Mn3Au4 (I4/mmm) / r²SCAN / E above hull 36 meV/atom / E_coh 3.63 eV/atom / density of states at the Fermi level 0.38 per eV per atom / bare electronic specific heat coefficient γ 6.30 mJ/(mol K²) / crystal density 13.63 g/cc / SOC-corrected formation energy -0.309 eV/atom
tetragonal Ru₂LaGeP (I4mm), biaxially strained by +2% in the (001) plane / PBEsol+DMFT / γ_el 4.675 mJ/(mol K²)
Y3PdAl3Si2 (P-62m) / r²SCAN / E above hull 0.0 meV/atom / E_coh 4.91 eV/atom / density of states at the Fermi level 0.37 per eV per atom / bare electronic specific heat coefficient γ 7.92 mJ/(mol K²) / crystal density 4.86 g/cc
La3Pt2Ge4 (C2/m) / r²SCAN / E above hull 0.0 meV/atom / E_coh 5.41 eV/atom / density of states at the Fermi level 0.45 per eV per atom / bare electronic specific heat coefficient γ 9.45 mJ/(mol K²) / crystal density 8.69 g/cc / SOC-corrected formation energy -1.105 eV/atom
monoclinic ordered Mg₀.₅Zn₀.₅S (Cm) / r²SCAN / vibrational entropy at 50 K 5.0 J/(mol K) / vibrational entropy at 100 K 16.2 J/(mol K) / vibrational entropy at 200 K 38.0 J/(mol K) / vibrational entropy at 298 K 54.8 J/(mol K) / vibrational entropy at 600 K 87.4 J/(mol K) / vibrational entropy at 1000 K 112.4 J/(mol K)
A15 AlV₃ / PBEsol+DMFT / γ_el 31.740 mJ/(mol K²)
monoclinic CoGe₂ (C2/m) / PBEsol+DMFT / γ_el 4.476 mJ/(mol K²)
Ti5VFe4 (P4/mmm) / r²SCAN / E above hull 9 meV/atom / E_coh 4.85 eV/atom / density of states at the Fermi level 0.46 per eV per atom / bare electronic specific heat coefficient γ 10.7 mJ/(mol K²) / crystal density 6.42 g/cc
Y4PdAl12 (Im-3m) / r²SCAN / E above hull 7 meV/atom / E_coh 4.30 eV/atom / density of states at the Fermi level 0.25 per eV per atom / bare electronic specific heat coefficient γ 10.0 mJ/(mol K²) / crystal density 4.07 g/cc
half-Heusler SnNiZr / r²SCAN / vibrational entropy at 50 K 6.3 J/(mol K) / vibrational entropy at 100 K 27.3 J/(mol K) / vibrational entropy at 200 K 66.6 J/(mol K) / vibrational entropy at 298 K 93.6 J/(mol K) / vibrational entropy at 600 K 144.3 J/(mol K) / vibrational entropy at 1000 K 182.1 J/(mol K)
trigonal Zr₂HfBa₃O₉ (P3̄m1) / r²SCAN / vibrational entropy at 50 K 34 J/(mol K) / vibrational entropy at 100 K 117 J/(mol K) / vibrational entropy at 200 K 268 J/(mol K) / vibrational entropy at 298 K 384 J/(mol K) / vibrational entropy at 600 K 621 J/(mol K) / vibrational entropy at 1000 K 806 J/(mol K)
non-crystalline NiWB (atomic ratio Ni:W:B = 50:38:12) / r²SCAN (remark: a learned potential made the glass) / vibrational entropy (300 K) 3.64 k_B per atom / E_ZPE 40.2 meV/atom
tetragonal RuMoHf₂ (P4/mmm) / PET-OMAD-S (machine-learned potential) / lowest q = 0 optical phonon frequency ν_opt (minus sign if imaginary) 98.50 1/cm / average linear CTE at 300 K 7.981 ppm/K / linear thermal expansion coefficient perpendicular to the c axis at 300 K 8.245 ppm/K / c-axis coefficient of thermal expansion (CTE) at 300 K 7.454 ppm/K / thermodynamic Grüneisen parameter γ_th at 300 K 1.687 / heat capacity C_p at 300 K 97.40 J/(mol K)
SiB₁.₁₂₅C₉.₇₅N₀.₆₂₅ glass (density 3.133 g/cm³) / r2SCAN+rVV10 (remark: a learned potential made the glass; the glass is under strong stress) / vibrational entropy (300 K) 0.606 k_B per atom / E_ZPE 154 meV/atom
SmNi2Si2 (I4/mmm) / r2SCAN, harmonic, at constant volume / harmonic heat capacity C_V at 298 K (r2SCAN) 112.0 J/(mol K)
tetragonal PtU₂Sb₄ (P4̄m2) / r2SCAN+rVV10 / E above hull 0.0 meV/atom / E_coh 4.83 eV/atom / density of states at the Fermi level 0.42 per eV per atom / bare electronic specific heat coefficient γ 7.00 mJ/(mol K²) / crystal density 10.66 g/cc / SOC-corrected formation energy -0.642 eV/atom